| Formula | Symmetry | Method | Remark | Magnetic moment per formula unit [μB] |
|---|---|---|---|---|
| MnPbTeO6 | No. 149 | LDA+U | not the ground state | 3.00 |
| Ba3Sn3Bi4 | No. 65 | r²SCAN | - | 0.00 |
| Mn2VO3(PO4) | Cm | r²SCAN+U | - | 10.00 |
| NaCeOsH6 | F-43m | r²SCAN | - | 1.00 |